At the r2SCAN with spin–orbit coupling level, free holes in MgHg4Te5 in I-4m2 (remark: The undoped crystal's own electrons and holes change the coefficient by 10 μV/K or more up to 10¹⁹ per cm³ at 300 K, up to 10¹⁹ at 600 K and up to 10²⁰ at 900 K, and the second set's often at heavier doping and lower temperature too. Those values, of which some even have their sign reversed, hang on the gap, and on giving electrons and holes the same relaxation time. r2SCAN can close a real gap. HSE06 gives these bands a gap of 0.22 eV) shows a maximum power factor divided by relaxation time at 300 K of 3.9 ×10¹⁰ W/(m K² s), a maximum power factor divided by relaxation time at 600 K of 11 ×10¹⁰ W/(m K² s) and a maximum power factor divided by relaxation time at 900 K of 21 ×10¹⁰ W/(m K² s).